Computed values

GGA-PBE predicts that BaLiNbSe4 [I-4] has a magnetization M of 0.00 μB/atom. r²SCAN predicts that CsF7GaLu [P4mm] has a magnetization M of 0.00 μB/atom. r²SCAN predicts that NaLu2Au3 [P4/mmm] has a magnetization M of 0.00 μB/atom. r²SCAN gives MgZnSi2O6 [Pbcn] a magnetization M of 0.00 μB/atom. r2SCAN+rVV10 gives Mn2N4Y2Zn [P3m1] a magnetization M of 0.00 μB/atom. r²SCAN gives Li2PdH3 [R-3m] a magnetization M of 0.00 μB/atom. r2SCAN+rVV10 predicts that La3Se3Sn [I4/mmm] has a magnetization M of 0.00 μB/atom. r2SCAN+rVV10 gives osmium monoboride (OsB) [P-6m2] a magnetization M of 0.00 μB/atom. r²SCAN predicts that GeLi2N4W [Pmn21] has a magnetization M of 0.00 μB/atom. HSE gives BST50 (BaSrTi2O6) [Fm-3m] a magnetization M of 0.00 μB/atom. GGA-PBE predicts that F5FeOZr [Pmc21] has a magnetization M of 0.00 μB/atom. r²SCAN gives AgO4PRb [Pccm] a magnetization M of 0.00 μB/atom. GGA-PBE predicts that Hf2(CN2)N2 [P-3m1] has a magnetization M of 0.00 μB/atom. r²SCAN predicts that Br2CsFSn [Cmcm] has a magnetization M of 0.00 μB/atom. r2SCAN+D4 gives Cl3H3O2P2 [Cm] a magnetization M of 0.00 μB/atom. r2SCAN+rVV10 predicts that RbBaScH6 [P-6] has a magnetization M of 0.00 μB/atom. HSE06+D3 predicts that indium selenide chloride (InSeCl) [Pmmn] has a magnetization M of 0.00 μB/atom. r2SCAN+rVV10 gives Br2InRe3Te4 [C2/m] a magnetization M of 0.00 μB/atom. r²SCAN predicts that NaN [I-4m2] has a magnetization M of 0.00 μB/atom. r2SCAN+rVV10 predicts that KNaSb2O6 [I-42m] has a magnetization M of 0.00 μB/atom. rev-vdW-DF2 predicts that Ge3PbSe4 [Pm] has a magnetization M of 0.00 μB/atom. r2SCAN+D3 gives antimony trifluoride (SbF3) [Imm2] a magnetization M of 0.00 μB/atom. r²SCAN predicts that Pd8Ti [I4/mmm] has a magnetization M of 0.00 μB/atom. r2SCAN+U predicts that CaLaMnO4 [I4mm] (remark: the magnetic order is undecided) has a magnetization M of 0.57 μB/atom.